{"formula": "Y3IrAu2In3", "sg": "P-62m", "xc": "r²SCAN", "optical reflectivity R at 450 nm [%]": 47, "optical reflectivity R at 550 nm [%]": 54, "optical reflectivity R at 633 nm [%]": 48, "optical reflectivity R at 650 nm [%]": 47}
{"formula": "wurtzite BeO", "case": "V_O–V_Be", "xc": "HSE06", "remark": "v_Be–v_O(-4) is lower with its parts further apart; v_Be–v_O(-4) may not be converged; shallow levels aren't counted", "most negative thermodynamically stable charge state [e]": -4}